CsEuZnO3 (Cmcm) / r2SCAN / E$_{VBM}$ − E$_{VBM}$(opposite spin): 1.02 eV / energy of the other spin channel's band edge above the conduction band minimum: 2.19 eV
Cs$_3$Ca$_2$PuCl$_9$ (P-3m1) / r²SCAN+U / E$_{VBM}$ − E$_{VBM}$(opposite spin): 4.93 eV / energy of the other spin channel's band edge above the conduction band minimum: 0.09 eV